Formula, Symmetry, Theory, Result
Ba2SiSb6, "C2/m, no. 12", DFT-r2SCAN, cell volume V (Z = 4) 1207 Å³
Mn2Fe2PtNi5, "P4mm, no. 99", r2SCAN+rVV10, cell volume V (Z = 1) 119.5 Å³
AlIn2GaP4, "Pm, no. 6", DFT-PBEsol, cell volume V 181.4 Å³; number of formula units Z 1; volume per atom 22.67 Å³
Rb6IBr5, "C2/m, no. 12", DFT-r2SCAN, cell volume V 880.7 Å³; number of atoms in the cell 24